At the vdW-DF2 level, Mg4MnSe2Te3 (Imm2) (remark: not the ground state) shows a conduction-band effective mass of 8.52 mₑ.